Li3Pb2 in P4/mmm was studied in DFT (r2SCAN), where its volume of the unit cell equals 215.9 Å³ and its number of atoms in the cell equals 10. Within PET-OMAD-S (machine-learned potential), Ag$_2$BaSe$_2$ in #164 is found to have a cell volume V of 127.3 Å³, a number of atoms in the cell of 5 and a volume per atom of 25.47 Å³. Sr2MgZn4Ge3 in P-4m2 was studied in DFT (r2SCAN), where its volume of the conventional unit cell equals 205.7 Å³, its number of atoms in the cell equals 10 and its volume per atom equals 20.57 Å³. Within DFT (r2SCAN), BaMo3Se3 in P63/m is found to have a unit cell volume of 318.1 Å³ and a number of formula units Z of 2. Within PET-OMat-S (machine-learned potential), GaRhLi$_2$ in #216 is found to have a volume of the unit cell (16 atoms) of 215.9 Å³ and a volume per atom of 13.50 Å³. SiSn in P-6m2 was studied in DFT (r2SCAN), where its unit cell volume equals 108.6 Å³ and its number of formula units Z equals 2. Within DFT (r2SCAN), CrB-type NbB in Cmcm is found to have a unit cell volume (8 atoms) of 91.34 Å³ and a volume per atom of 11.42 Å³. Within DFT (r2SCAN), LaIrO4 in P21/c is found to have a volume of the conventional unit cell (24 atoms) of 319.2 Å³ and a volume per atom of 13.30 Å³. Within r2SCAN+rVV10, HfPdBi$_2$O$_6$ in #1 is found to have a cell volume (Z = 1) of 146.7 Å³. GaY$_3$S$_6$ in #36 was studied in DFT (r2SCAN), where its conventional cell volume (40 atoms) equals 916.8 Å³ and its volume per atom equals 22.92 Å³. Hf$_4$C in #221 was studied in DFT (LDA), where its volume of the conventional unit cell (5 atoms) equals 89.62 Å³. Mo$_3$TlCs$_2$F$_{12}$ in #12 was studied in r2SCAN+U, where its volume of the unit cell equals 694.8 Å³ and its number of atoms in the cell equals 36.